half-Heusler HfRuSb was studied in r²SCAN, where its plasma energy ħω_p equals 4.2 eV, its Fermi velocity v$_{F}$ (rms) equals 0.36 ×10⁶ m/s, its density of states at the Fermi level for both spins equals 1.06 per eV per atom, its electron–phonon coupling constant λ equals 0.71, its λ$_{tr}$ equals 0.74 and its λ$_{tr}$-weighted median phonon energy equals 16 meV.